formula & symmetry & theory & result \\
\hline
CoRu2Sc3 & Cmmm & PET-OMat-S (machine-learned potential) & unit cell volume (Z = 2) 193.8 Å³ \\
F10SrZr2 & C2/c & r²SCAN & unit-cell volume 769.6 Å³; number of formula units Z 4 \\
MoO9Se2 & Cmmm & GGA-PBE & unit-cell volume (24 atoms) 325.6 Å³ \\
CuLuS2 & P3m1 & LDA & cell volume (4 atoms) 72.53 Å³ \\
O6Si2Zr & C2 & WC & unit cell volume 283.5 Å³; number of atoms in the cell 18 \\
InMgZr2 & Pmmm & r²SCAN & cell volume 87.81 Å³; number of atoms in the cell 4 \\
BiMoN3 & P4mm & PET-OMat-S (machine-learned potential) & volume of the conventional unit cell (Z = 1) 73.45 Å³; volume per atom 14.69 Å³ \\
Ba3In2P4 & C2/c & r2SCAN+rVV10 & conventional cell volume (36 atoms) 1077 Å³; volume per atom 29.93 Å³ \\